According to DFT (r2SCAN), tetragonal LiPdPtCu (space group P4/nmm) has a net moment of 0.00 μB/formula unit.

At the EV93 level, tetragonal AgCo3CuAl3 (space group P4mm) (remark: another spin order may be lower) shows a net magnetic moment of 3.97 μB/formula unit.